r2SCAN+U gives KW₃Cl₉ [P3̄1m, trigonal] an average Bader volume per K atom of 24.4 Å³, an average Bader volume per W atom of 14.8 Å³ and an average Bader volume per Cl atom of 29.2 Å³.
DFT (r2SCAN) gives Ba₃CaPd [Pm3̄m, cubic] an average Bader volume per Ba atom of 41.0 Å³, an average Bader volume per Ca atom of 87.7 Å³ and an average Bader volume per Pd atom of 42.7 Å³.
DFT (r2SCAN) predicts that EuHf(PO₄)₂ [C2/m, monoclinic] has an average Bader volume per Eu atom of 19.7 Å³, an average Bader volume per Hf atom of 9.9 Å³, an average Bader volume per P atom of 2.8 Å³ and an average Bader volume per O atom of 16.1 Å³.
r2SCAN+rVV10 predicts that Cs₂RbScCl₆ [Fm3̄m, cubic] has an average Bader volume per Cs atom of 42.5 Å³, an average Bader volume per Rb atom of 24.9 Å³, an average Bader volume per Sc atom of 9.4 Å³ and an average Bader volume per Cl atom of 35.5 Å³.
DFT (r2SCAN) predicts that Ag₇Ge [Fm3̄m, cubic] has an average Bader volume per Ag atom of 17.2 Å³ and an average Bader volume per Ge atom of 17.8 Å³.
DFT (r2SCAN) predicts that LaRuIn₅ [P4/mmm, tetragonal] has an average Bader volume per La atom of 23.1 Å³, an average Bader volume per Ru atom of 22.1 Å³ and an average Bader volume per In atom of 24.9 Å³.
DFT (r2SCAN) gives Ni₅SiB [P4/mmm, tetragonal] an average Bader volume per Ni atom of 10.3 Å³, an average Bader volume per Si atom of 10.5 Å³ and an average Bader volume per B atom of 7.5 Å³.
DFT (r2SCAN) predicts that ScIr2Al2 [P4/mbm] has an average Bader volume per Sc atom of 11.1 Å³, an average Bader volume per Ir atom of 27.4 Å³ and an average Bader volume per Al atom of 5.3 Å³.
DFT (r2SCAN) gives Pt₂ZnAl [I4/mmm, tetragonal] an average Bader volume per Pt atom of 20.7 Å³, an average Bader volume per Zn atom of 10.2 Å³ and an average Bader volume per Al atom of 5.2 Å³.
r2SCAN+rVV10 predicts that Rb₂NaInAs₂ [Ibam, orthorhombic] has an average Bader volume per Rb atom of 31.2 Å³, an average Bader volume per Na atom of 10.1 Å³, an average Bader volume per In atom of 22.3 Å³ and an average Bader volume per As atom of 44.4 Å³.
DFT (r2SCAN) predicts that V₂Ru₃Ge [Cmmm, orthorhombic] has an average Bader volume per V atom of 9.2 Å³, an average Bader volume per Ru atom of 16.6 Å³ and an average Bader volume per Ge atom of 12.3 Å³.
DFT (r2SCAN) predicts that TaVC₂ [R3̄m, rhombohedral] has an average Bader volume per Ta atom of 10.3 Å³, an average Bader volume per V atom of 7.8 Å³ and an average Bader volume per C atom of 11.2 Å³.
DFT (r2SCAN) predicts that Nb₄Fe₂In₅ [P2/m, monoclinic] has an average Bader volume per Nb atom of 16.8 Å³, an average Bader volume per Fe atom of 14.0 Å³ and an average Bader volume per In atom of 22.1 Å³.
r2SCAN+rVV10 gives Sr₂SnSe₃ [C2/c, monoclinic] an average Bader volume per Sr atom of 19.4 Å³, an average Bader volume per Sn atom of 25.4 Å³ and an average Bader volume per Se atom of 37.9 Å³.
DFT (r2SCAN) predicts that Ba₃CaZn₃ [Cmcm, orthorhombic] has an average Bader volume per Ba atom of 36.0 Å³, an average Bader volume per Ca atom of 23.8 Å³ and an average Bader volume per Zn atom of 41.6 Å³.
DFT (r2SCAN) gives Ca₂Zn₃ [Immm, orthorhombic] an average Bader volume per Ca atom of 15.9 Å³ and an average Bader volume per Zn atom of 26.7 Å³.